r2SCAN run on (011̄) Ba₂MoO₅ surface (P1), O (out of BaO) termination above O, MoO, Ba (out of BaO) and O finished: mean surface energy = 0.43 J/m², filled surface states above valence top = 0.27 eV, mean tensile surface stress averaged over directions = 0.3 N/m